Calculated properties

CaHgF4 (P4/mmm); HSE06 (remark: doubtful: it includes the strain energy of another functional's geometry); ΔE_mix vs. Fm-3m CaF2 and Fm-3m HgF2: -0.085 meV/atom